DFT-PBEsol run on Hg₄ZnCdTe₆ (C2) finished: harmonic average of the effective mass of holes over crystal directions = 0.431 m0, mixing enthalpy with respect to C2 Hg₂ZnTe₃ and C2 Hg₂CdTe₃ = 0.104 meV/atom
LAK run on InAl2P3 (P3m1) finished: harmonic average of the effective mass of holes over crystal directions = 0.369 m0